Calculated properties

We ran DFT-r2SCAN on CrMnRuSi (F-43m) and found that its total magnetic moment is 1.01 μB per formula unit.